First-principles data

2H-WSe2 in P63/mmc, Cl on Se's site by hybrid DFT (HSE06) (remark: shallow levels aren't counted) => highest stable charge 1 e, lowest stable charge 0 e
zinc-blende gallium arsenide in F4̄3m, Ga_As–V_As by hybrid DFT (HSE06) (remark: Ga_As–v_As can rearrange into a lower defect; shallow levels aren't counted) => highest stable charge 2 e
4H-silicon carbide, Ga_Si–Cᵢ by hybrid DFT (HSE06) (remark: shallow levels aren't counted) => highest stable charge 1 e, lowest stable charge -1 e
C in Fd-3m, N on C's site next to a vacancy of C by hybrid DFT (HSE06) (remark: shallow levels aren't counted) => highest stable charge 1 e, lowest stable charge -2 e
HZO in Pc, Al_Hf–W_Hf, alloy in an ordered configuration by hybrid DFT (HSE06) (remark: shallow levels aren't counted) => highest stable charge 2 e
2H-tungsten disulfide, N_S by hybrid DFT (HSE06) (remark: shallow levels aren't counted) => highest stable charge 0 e, lowest stable charge -1 e
zircon-type hafnium silicate, Si_Hf–Hᵢ by hybrid DFT (HSE06) (remark: shallow levels aren't counted) => highest stable charge 2 e
IGZO in P2/m, Li_Zn–W_In, alloy in an ordered configuration by hybrid DFT (HSE06) (remark: shallow levels aren't counted) => highest stable charge 2 e, lowest stable charge 0 e
wurtzite gallium nitride in P6₃mc, As_N–Gaᵢ by hybrid DFT (HSE06) (remark: shallow levels aren't counted) => highest stable charge 3 e, lowest stable charge 1 e
α-Al2O3 in R-3c, La on Al's site next to Zr on Al's site by hybrid DFT (HSE06) (remark: shallow levels aren't counted) => highest stable charge 3 e
molybdenite (molybdenum disulfide) in P6₃/mmc, C_S–Ti_Mo by hybrid DFT (HSE06) (remark: shallow levels aren't counted) => highest stable charge 0 e, lowest stable charge -2 e
cubic cadmium telluride, P_Te–P_Te by hybrid DFT (HSE06) (remark: shallow levels aren't counted) => highest stable charge 2 e, lowest stable charge -2 e
monoclinic ZrO2 in P21/c, Nb on Zr's site next to a vacancy of Zr by hybrid DFT (HSE06) (remark: the host may rearrange around Nb_Zr–v_Zr(+1); shallow levels aren't counted) => highest stable charge 1 e
monoclinic gallium oxide, Ca_Ga–N_O by hybrid DFT (HSE06) (remark: shallow levels aren't counted) => highest stable charge 3 e, lowest stable charge -2 e
wurtzite AlN in P63mc, B on Al's site next to Sc on Al's site by hybrid DFT (HSE06) (remark: shallow levels aren't counted) => highest stable charge 1 e, lowest stable charge -1 e
α-quartz germanium dioxide, N_O–Hᵢ by hybrid DFT (HSE06) (remark: shallow levels aren't counted) => highest stable charge 2 e, lowest stable charge 0 e